Calculated properties

Crystal, Symmetry, Case, Theory, Result
Na3NpZr2N6, C2/m, -, r²SCAN with spin–orbit coupling, VB spin splitting 0.00 meV; α (VB spin splitting) 0.00 eV Å; spin-splitting energy ΔE (CB) 0.00 meV; conduction-band spin-splitting coefficient α 0.00 eV Å
CoPt2, I4/mmm, "(1 0 3) face, outermost layer CoPt2, subsurface CoPt2", r²SCAN, electron work function 5.2 eV